When the hafnium oxide (001) (tetragonal zirconia structure)–nickel (001) interface is calculated with r2SCAN+rVV10 with HSE06 band edges, the barrier height ΦBn is 1.86 eV. When Ni on HfO2 is measured, the Schottky barrier for electrons is 3.4 eV (ALD film on (100) Si, internal photoemission).

We ran r2SCAN on K₂(BF₄)F₂ in Cm, No. 8 and found that its ΔHf is -2.81 eV per atom.

We ran r2SCAN on Cu₂Zn₃O₄ in Pca2₁, No. 29 and found that its ΔHf is -1.21 eV per atom.

We ran HSE12s on BaCu₂Si in P6₃/mmc, No. 194 and found that its near-Fermi-level density of states (DOS, window half-width ≈ 0.2 eV) is 0.321 states/eV per atom.

When the CrFe₂(011̄1) surface in P3̄m1, No. 164 is calculated with r2SCAN, the work function is 4.87 eV.

When Ti₃RuCoCu in I4/mmm, No. 139 (under biaxial strain of +1.5% in the (001) plane) is calculated with r2SCAN, the strain perpendicular to the (001) plane is -1.742 %.

We ran r2SCAN+rVV10 on NaTlI₂ in R3̄m, No. 166 and found that its formation energy relative to the convex hull is 18 meV atom⁻¹, its cohesive energy (E_coh) is 2.68 eV per atom, its density ρ is 5.36 g/cm³ and its ΔEf with SOC is -1.031 eV per atom.

We ran r2SCAN on ordered YGe₀.₇₅Si₀.₂₅ in Pmm2, No. 25 and found that its B0 is 87 GPa.

When C6H8N2O4S in P21/m is calculated with r2SCAN+rVV10, the C 2p PDOS per atom integrated over occupied states is 2.4, the DOS-weighted average of E − E_VBM over occupied C 2p states is -5.82 eV, the H 1s PDOS per atom integrated over occupied states is 0.5, the DOS-weighted average of E − E_VBM over occupied H 1s states is -7.19 eV, the O 2p PDOS per atom integrated over occupied states is 4.7 and the DOS-weighted average of E − E_VBM over occupied O 2p states is -3.91 eV.

We ran r2SCAN+rVV10 on CaHg₃Te₄ in P4̄3m, No. 215 and found that its B0 is 37 GPa.

We ran r2SCAN+rVV10 on NbRh2 in I4/mmm (remark: doubtful: it includes the strain energy of another functional's geometry) and found that its ΔHf is -0.31 eV per atom.

When K4Si23 in Pm-3n is calculated with r2SCAN, the K 3p PDOS per atom integrated over occupied states is 6.0, the barycentre of the filled part of the K 3p band referenced to the Fermi energy is -15.74 eV, the Si 3p PDOS per atom integrated over occupied states is 2.9 and the barycentre of the filled part of the Si 3p band referenced to the Fermi energy is -4.70 eV.

We ran PBEsol on FeO in P63/mmc (spins up-up-down) and found that its magnetic moment per atom is 0.63 μB/atom.

When zirconium on a gallium phosphide (001) substrate is calculated with r2SCAN, the interface energy is -1.84 J/m².

We ran r2SCAN+rVV10 on Na₂₄LaEr₇Br₄₈ in P1̄, No. 2 (remark: 4f moments left out) and found that its magnetic moment per atom is 0.00 μB/atom.

When RaAmF₅ in C2/c, No. 15 is calculated with r2SCAN, the magnetic moment per atom is 0.00 μB/atom.